Calculated properties

Calculations on MoWIrPt₅ (Amm2) (superlattice with 1/1 periodicity) with r²SCAN yield an average distance between W and its 12 nearest neighbours of 2.768 angstrom.